Calculated properties

When Fr2GeCl4 (I4/mmm) is calculated with r2SCAN+rVV10, the m_h (∥ ab) is 0.15 m₀.
We ran r2SCAN+rVV10 on Na2Tl2OBr2 (I4/mmm) and found that its m_h (∥ ab) is 14 m₀ and its effective hole mass along the crystallographic c axis is 2.0 m₀.
When C8H9BrF3NO (P1) is calculated with r2SCAN+rVV10, the m_h* along b is 4.7 m₀.
We ran r2SCAN+rVV10 on Y4Te3Se2S2 (C2/m) and found that its hole eff. mass (13° from [101]) is 0.89 m₀, its m_h* along b is 1.1 m₀ and its hole eff. mass (12° from [10−1]) is 1.7 m₀.
When RbBa2PaO5 (Immm) is calculated with DFT-r2SCAN, the effective hole mass along the crystallographic c axis is 1.2 m₀, the m_h* along b is 2.1 m₀ and the effective hole mass parallel to a is 3.5 m₀.
When Ba3InAl2O8 (C2/m) is calculated with DFT-r2SCAN, the m_h* (15° from a*) is 1.9 m₀, the m_h* along b is 3.5 m₀ and the hole effective mass m_h* at 15° from [001] is 4.4 m₀.
When FrLiCdS2 (I-4m2) is calculated with r2SCAN+rVV10, the m_h (∥ ab) is 1.9 m₀ and the effective hole mass along the crystallographic c axis is 0.92 m₀.
When RbPb3Cl7 (C2/m) is calculated with r2SCAN+rVV10, the m_h* along b is 1.1 m₀, the hole eff. mass (7° from [101]) is 1.4 m₀ and the hole eff. mass (7° from [10−1]) is 4.8 m₀.
We ran r2SCAN+rVV10 on K2PtTe2 (Immm) and found that its effective hole mass along the crystallographic c axis is 0.79 m₀, its effective hole mass parallel to a is 0.91 m₀ and its m_h* along b is 0.91 m₀.
When Rb3YNp2Te6 (C2/m) is calculated with r2SCAN+rVV10, the m_h* along b is 1.5 m₀, the m_h at 9° to [100] is 3.1 m₀ and the hole effective mass at 9° from the normal to the ab plane is 7.6 m₀.
We ran DFT-r2SCAN on LiDyZrS4 (Imma) and found that its effective hole mass parallel to a is 0.42 m₀, its effective hole mass along the crystallographic c axis is 1.2 m₀ and its m_h* along b is 2.0 m₀.
We ran r2SCAN+U on Ti4Ge(PO4)6 (R3) and found that its m_h (∥ ab) is 10 m₀ and its effective hole mass along the crystallographic c axis is 11 m₀.
We ran DFT-r2SCAN on La2SiO4Se (Pbcm) and found that its m_h* along b is 0.37 m₀ and its effective hole mass parallel to a is 9.8 m₀.
When YCuF5 (C2/c) is calculated with DFT-r2SCAN, the m_h* along b is 3.5 m₀ and the effective hole mass along the crystallographic c axis is 30 m₀.
We ran DFT-r2SCAN on Rb2ZnO2 (P21/c) and found that its m_h* along b is 12 m₀, its hole effective mass m_h* at 16° from [001] is 16 m₀ and its m_h* (16° from a*) is 41 m₀.
When CuHF3 (P21/c) is calculated with DFT-r2SCAN, the m_h* along b is 24 m₀ and the hole effective mass m_h* at 3° from [001] is 27 m₀.
When Cs5Br4Cl (I4/mmm) is calculated with r2SCAN+rVV10, the m_h (∥ ab) is 1.8 m₀ and the effective hole mass along the crystallographic c axis is 34 m₀.
When FeBr3 (R-3) is calculated with r2SCAN+U+rVV10, the m_h (∥ ab) is 2.5 m₀ and the effective hole mass along the crystallographic c axis is 28 m₀.
When Ca2Fe2N3 (C2/m) is calculated with DFT-r2SCAN, the m_h* along b is 1.0 m₀, the hole eff. mass (8° from [101]) is 1.2 m₀ and the hole effective mass m_h* at 22° from [001] is 4.3 m₀.
We ran r2SCAN+rVV10 on CsAuBr6 (P-1) and found that its effective hole mass along a direction 12 degrees from the crystallographic b axis is 1.4 m₀, its hole eff. mass (22° from [101]) is 3.7 m₀ and its hole eff. mass (26° from [10−1]) is 6.4 m₀.
When MgBeTe2 (P-4m2) is calculated with r2SCAN+rVV10, the m_h (∥ ab) is 0.49 m₀ and the effective hole mass along the crystallographic c axis is 0.91 m₀.
When TbBr3 (P63/mmc) is calculated with r2SCAN+rVV10, the m_h (∥ ab) is 0.90 m₀ and the effective hole mass along the crystallographic c axis is 9.1 m₀.
When In2Se3 (P-3m1) is calculated with r2SCAN+rVV10, the m_h (∥ ab) is 1.3 m₀ and the effective hole mass along the crystallographic c axis is 0.37 m₀.
We ran r2SCAN+U on MgCrSi2O6 (C2/c) and found that its m_h* along b is 8.1 m₀ and its m_h at 16° to [100] is 45 m₀.